{"compound": "monoclinic Bi2 Cd1 In1 Na1", "space_group": "P2/m", "method": "r²SCAN+rVV10", "unit cell volume [Å³]": 308.7, "number of formula units Z": 2, "volume per atom [Å³]": 30.87}
{"compound": "rutile vanadium dioxide", "space_group": "P42/mnm", "method": "MACE-MPA-0 (machine-learned potential)", "unit cell volume [Å³]": 62.05, "number of atoms in the cell": 6}
{"compound": "triclinic ordered Mg0.5Cd0.5HfRe2Fe2", "space_group": "P1", "method": "MACE-MPA-0 (machine-learned potential)", "unit cell volume (12 atoms) [Å³]": 186.8, "volume per atom [Å³]": 15.57}
{"compound": "rhombohedral O12 Te3 Tl2 V1", "space_group": "R-3m", "method": "r2SCAN", "unit cell volume (hexagonal axes) [Å³]": 765.7, "number of formula units Z": 3}
{"compound": "orthorhombic Ag2 Co3 Rh1", "space_group": "Amm2", "method": "PBEsol", "unit cell volume [Å³]": 157.8, "number of atoms in the cell": 12}
{"compound": "YSiTe3", "space_group": "P-31m", "method": "r²SCAN+D3(BJ)", "unit cell volume (Z = 2) [Å³]": 332.1, "volume per atom [Å³]": 33.21}
{"compound": "Mo3W", "space_group": "Pm-3n", "method": "r2SCAN", "unit cell volume [Å³]": 127.6, "number of atoms in the cell": 8}
{"compound": "orthorhombic Ag3 Pt5 Rh1", "space_group": "Fmm2", "method": "r2SCAN", "unit cell volume [Å³]": 564.4, "number of atoms in the cell": 36}
{"compound": "rhombohedral S4 Se3 Zn7", "space_group": "R3m", "method": "PBEsol+D3(BJ)", "unit cell volume (hexagonal axes) [Å³]": 836.9, "number of formula units Z": 3}
{"compound": "tetragonal Ag1 Mg1 Zn2", "space_group": "I-4m2", "method": "PET-OMat-S (machine-learned potential)", "unit cell volume [Å³]": 134.0, "number of formula units Z": 2, "volume per atom [Å³]": 16.75}
{"compound": "InGaO3", "space_group": "Pcca", "method": "r2SCAN", "unit cell volume [Å³]": 243.0, "number of formula units Z": 4}
{"compound": "monoclinic ordered LiBS0.5TeSe0.5", "space_group": "C2", "method": "PBEsol", "unit cell volume [Å³]": 303.0, "number of atoms in the cell": 16}